crystal	space group	theory	result
CdMg2ZnSeTe3	Amm2	DFT-PBEsol	conventional cell volume 486.3 Å³; number of formula units Z 2; volume per atom 30.39 Å³
MgCdSSe	P3m1, #156	DFT-PBEsol	conventional cell volume 101.6 Å³; number of atoms in the cell 4
InGaPAs	P3m1, #156	DFT-PBEsol	conventional cell volume 95.97 Å³; number of atoms in the cell 4; volume per atom 23.99 Å³
marcasite rhodium dinitride	-	CHGNet 0.3.0 (machine-learned potential)	conventional cell volume (Z = 2) 57.17 Å³
LaSCl (lanthanum sulfochloride)	P2_1/c, #14	r²SCAN+rVV10	conventional cell volume 342.2 Å³; number of formula units Z 4; volume per atom 28.52 Å³
As2Se3 (arsenic(III) selenide)	Pnma, #62	DFT-r2SCAN	conventional cell volume (20 atoms) 526.7 Å³; volume per atom 26.33 Å³
AlI3 (aluminum triiodide)	P2_1/c, #14	r²SCAN0	conventional cell volume (16 atoms) 722.6 Å³
BaTe2 (barium ditelluride)	Pa-3, #205	DFT-PBE	conventional cell volume 571.4 Å³; number of formula units Z 4; volume per atom 47.62 Å³